{"compound": "ZnCuGe2O6", "space_group": "C2/c", "method": "r2SCAN+U", "minimum Ge–O interatomic distance [Å]": 1.72, "minimum Zn–O interatomic distance [Å]": 1.93, "minimum Cu–O interatomic distance [Å]": 1.94}
{"compound": "stillwellite-type barium borophosphate(10-10) surface", "system": "terminated by half a plane of O, with half a plane of O and BaP beneath, from the bulk band edges", "method": "r2SCAN", "surface electron affinity [eV]": 0.77}
{"compound": "amorphous Si-N-O (40 at.% N and 20 at.% O, balance Si)", "system": "Tl(Si), mean over sites", "method": "HSE06", "remark": "this method missed its lab check in oxides; a learned potential made the glass", "vertical charge transition level above the VBM, charge 0 to -1 [eV]": 2.12, "energy separation from the vertical 0 → -1 level up to the conduction band edge [eV]": 2.65, "vertical charge transition level above the VBM, charge -2 to -1 [eV]": 1.76, "energy separation from the vertical -2 → -1 level up to the conduction band edge [eV]": 2.95}
{"compound": "PtCuBi2O6", "space_group": "P21/c", "method": "r2SCAN+U", "Bi 6s electron count per atom (filled states)": 1.8, "occupied Bi 6s band centre relative to the VBM [eV]": -8.93, "Bi 6p electron count per atom (filled states)": 1.3, "occupied Bi 6p band centre relative to the VBM [eV]": -4.15, "Cu 3d electron count per atom (filled states)": 9.2, "occupied Cu 3d band centre relative to the VBM [eV]": -4.07}
{"compound": "MAX-phase GaMo2C", "system": "+1% uniaxial strain along [1-100]", "method": "AM05", "average DOS within approximately ±0.2 eV of the Fermi level [states/eV per atom]": 0.555, "energy relative to the unstrained structure [meV per atom]": 0.840, "axial stress under uniaxial loading (tensile positive) [GPa]": 2.256}
{"compound": "V8O15", "space_group": "P-1", "system": "+0.75% uniaxial strain along [010]", "method": "PBEsol", "average DOS within approximately ±0.4 eV of the Fermi level [states/eV per atom]": 0.540, "DOS spin polarization near E_F [%]": 72.00, "maximum spin magnetic moment on a single atom [Bohr magnetons]": 1.098, "energy relative to the unstrained structure [meV per atom]": 0.467, "axial stress under uniaxial loading (tensile positive) [GPa]": 2.234}
{"compound": "V4Ti4C3N", "space_group": "I4mm", "method": "PBEsol", "wavenumber of the lowest-lying optical phonon at the Brillouin zone centre (negative if imaginary) [1/cm]": 144.6}
{"compound": "TlSbTe2(0001) (R-3m)/Bi2Te2S(0001) (R-3m) interface", "method": "r2SCAN+rVV10 with HSE06 band edges", "hole barrier from TlSbTe2 into Bi2Te2S [eV]": 1.04, "electron barrier from Bi2Te2S into TlSbTe2 [eV]": 0.919}